GaYZn (Immm) by r²SCAN → Re(ε) at 633 nm -3.3, imaginary part of the dielectric function at 633 nm 12